Computed values

Formula & Symmetry & Theory & Result \\
\hline
monoclinic CaLaPdZn2 & C2 & AM05 & volume of the conventional unit cell (Z = 2) 215.9 Å³ \\
monoclinic AgMgO6S2 & C2/m & r2SCAN+D3(BJ) & volume of the conventional unit cell (20 atoms) 261.6 Å³; volume per atom 13.08 Å³ \\
ZrTe & I41md & DFT (r2SCAN) & cell volume V (Z = 4) 194.6 Å³; volume per atom 24.32 Å³ \\
hexagonal CaO3Pt & P6322 & DFT (r2SCAN) & cell volume V (Z = 2) 137.5 Å³ \\
rhombohedral C5P4 & R3c & rVV10 & unit-cell volume (hexagonal axes) 1139 Å³; number of formula units Z 6 \\
hexagonal CaCdF6Sr & P-6 & DFT (r2SCAN) & cell volume V (9 atoms) 114.3 Å³; volume per atom 12.70 Å³ \\
KCuHfS3 & Cmcm & hybrid DFT (HSE06) & cell volume V 515.3 Å³; number of atoms in the cell 24 \\
KAgPo & P4/nmm & DFT (LDA) & volume of the unit cell (6 atoms) 180.0 Å³ \\
orthorhombic LiNb2O5 & Cmcm & hybrid DFT (HSE06) & unit-cell volume 398.7 Å³; number of formula units Z 4 \\
monoclinic CILa & C2/m & r2SCAN+rVV10 & cell volume (12 atoms) 339.4 Å³ \\
cubic IrSn2 & Fm-3m & vdW-DF-cx & cell volume V 257.8 Å³; number of formula units Z 4 \\
triclinic F2N3Os & P-1 & r2SCAN+rVV10 & conventional cell volume (12 atoms) 179.9 Å³; volume per atom 14.99 Å³ \\
rhombohedral Cu5Ge & R32 & DFT (r2SCAN) & volume of the unit cell (hexagonal axes) 215.5 Å³; number of atoms in the cell 18; volume per atom 11.97 Å³ \\
Mn3Be2N & C2/m & r2SCAN+rVV10 & cell volume (Z = 2) 127.7 Å³; volume per atom 10.64 Å³ \\
cubic MgTe & F-43m & r2SCAN+rVV10 & volume of the unit cell (Z = 4) 267.3 Å³ \\
Al2TeSe2 & Cmc21 & r2SCAN+rVV10 & volume of the conventional unit cell (20 atoms) 546.6 Å³ \\
wurtzite AlP & P63mc & r2SCAN+D3(BJ) & conventional cell volume 81.38 Å³; number of atoms in the cell 4 \\
tetragonal NbO5SSr2Ti & P4mm & DFT (r2SCAN) & unit-cell volume 144.4 Å³; number of atoms in the cell 10 \\
spinel Cr2FeS4 & Fd-3m & RPBE & unit-cell volume 1011 Å³; number of atoms in the cell 56; volume per atom 18.05 Å³ \\
monoclinic Li2PuS4Tl2 & C2/m & DFT (r2SCAN) & unit-cell volume 419.0 Å³; number of atoms in the cell 18 \\
rhombohedral CoIr3Sb4Se4 & R3 & MS-PBEl & unit-cell volume (hexagonal axes, 36 atoms) 697.0 Å³ \\
rhombohedral Nb2V2W & R-3m & DFT (PBEsol) & unit cell volume (hexagonal axes) 229.0 Å³; number of atoms in the cell 15 \\
cubic Be3HgTe4 & P-43m & SCAN+rVV10 & volume of the unit cell (8 atoms) 199.6 Å³; volume per atom 24.95 Å³ \\
monoclinic N2NiSe2 & C2/m & r2SCAN+rVV10 & volume of the conventional unit cell (10 atoms) 199.3 Å³ \\